Simulation summary

Sn₄GeSi₃ (No. 160) by optB88-vdW => cell volume (hexagonal axes) 684.1 Å³, number of formula units Z 3
RbYIn₂Br₆ (No. 146) by PBEsol => cell volume (hexagonal axes, Z = 3) 1144 Å³
Hf₂WAl₃ (No. 166) by r²SCAN => cell volume (hexagonal axes, Z = 3) 313.6 Å³
ordered Ge₀.₇₅Sn₀.₂₅ (No. 164) by r²SCAN => cell volume 206.5 Å³, number of atoms in the cell 8
rock-salt KCl (No. 225) by MACE-MPA-0 (machine-learned potential) => cell volume (8 atoms) 261.7 Å³
ordered InTe₀.₅S₂.₅ (No. 1) by r²SCAN => cell volume 231.7 Å³, number of atoms in the cell 8, volume per atom 28.96 Å³
In5Ga2As3Sb4 (R3m) by PET-MAD-S 1.6 (machine-learned potential) => cell volume (hexagonal axes, 42 atoms) 1279 Å³
Ni₂MoO₆ (No. 2) by r2SCAN+U => cell volume 259.0 Å³, number of formula units Z 2
PdS₂Cl₆ (No. 2) by r2SCAN+rVV10 => cell volume (Z = 1) 223.7 Å³
HfSi₅C₆ (No. 146) by PBE => cell volume (hexagonal axes) 406.3 Å³, number of formula units Z 3
Zn₂MoO₄(SeO₃) (No. 4) by revPBE (remark: it relaxed far from the starting structure) => cell volume 411.8 Å³, number of formula units Z 2
ZnAl2SiP4 (I-42m) by r²SCAN => cell volume 315.5 Å³, number of atoms in the cell 16
SrPbN2 (I-42d) by mBEEF => cell volume 301.1 Å³, number of atoms in the cell 16
NbV₂Si (No. 40) by HSE06 => cell volume (16 atoms) 222.8 Å³
HfTi₃Ni₂Si₄ (No. 38) by MACE-MPA-0 (machine-learned potential) => cell volume 285.7 Å³, number of formula units Z 2
Sn₂H₄O₂SSe (No. 7) by rVV10 => cell volume (Z = 2) 330.5 Å³